DFT results

r2SCAN+rVV10 shifted to the HSE06 gap predicts that K₂TlPaSe₄ [P2/m] has a computed absorption edge offset above E_g of 0.72 eV, a direct absorption edge (α = 10 μm⁻¹) of 2.89 eV, a direct-transition absorption coefficient α(589 nm) of 0.17 per μm and a photovoltaic efficiency limit of a 0.5 μm film from direct optical transitions of 11.7 %.
r2SCAN+U+rVV10 shifted to the HSE06 gap predicts that KPbFe₂Cl₈ [P1] has a computed absorption edge offset above E_g of 0.08 eV, a direct absorption edge (α = 10 μm⁻¹) of 3.22 eV, a direct-transition absorption coefficient α(589 nm) of 0.013 per μm and a photovoltaic efficiency limit of a 0.5 μm film from direct optical transitions of 7.5 %.
r2SCAN+U shifted to the HSE06 gap gives Cr₄OF₁₁ [P1] a computed absorption edge offset above E_g of 0.04 eV, a direct absorption edge (α = 10 μm⁻¹) of 3.03 eV, a direct-transition absorption coefficient α(589 nm) of 0.00 per μm and a photovoltaic efficiency limit of a 0.5 μm film from direct optical transitions of 5.6 %.
r2SCAN shifted to the HSE06 gap gives Mg2InIrO6 [R3] a computed absorption edge offset above E_g of 0.02 eV, a direct absorption edge (α = 10 μm⁻¹) of 1.58 eV, a direct-transition absorption coefficient α(589 nm) of 26 per μm and a photovoltaic efficiency limit of a 0.5 μm film from direct optical transitions of 29.6 %.
r2SCAN+U+rVV10 shifted to the HSE06 gap gives Rb2VIBr5 [Imm2] a computed absorption edge offset above E_g of 0.25 eV, a direct absorption edge (α = 10 μm⁻¹) of 1.72 eV, a direct-transition absorption coefficient α(589 nm) of 9.4 per μm and a photovoltaic efficiency limit of a 0.5 μm film from direct optical transitions of 25.5 %.
r2SCAN+rVV10 shifted to the HSE06 gap gives Rb₃Re₂NCl₁₀ [I4/mmm] a computed absorption edge offset above E_g of 0.29 eV, a direct absorption edge (α = 10 μm⁻¹) of 2.87 eV, a direct-transition absorption coefficient α(589 nm) of 0.00 per μm and a photovoltaic efficiency limit of a 0.5 μm film from direct optical transitions of 6.9 %.
r2SCAN+rVV10 shifted to the HSE06 gap gives Ag₂AlAsSe₄ [I4̄] a computed absorption edge offset above E_g of 0.32 eV, a direct absorption edge (α = 10 μm⁻¹) of 1.97 eV, a direct-transition absorption coefficient α(589 nm) of 22 per μm and a photovoltaic efficiency limit of a 0.5 μm film from direct optical transitions of 21.5 %.
r2SCAN+rVV10 shifted to the HSE06 gap gives K2AcNpSe4 [P2/m] a computed absorption edge offset above E_g of 0.03 eV, a direct absorption edge (α = 10 μm⁻¹) of 2.81 eV, a direct-transition absorption coefficient α(589 nm) of 1.2 per μm and a photovoltaic efficiency limit of a 0.5 μm film from direct optical transitions of 20.0 %.